Calculated properties

1. AgNi8CuSn2 (P3m1): r2SCAN density of states within about 0.4 eV of the Fermi level 1.035 states/eV per atom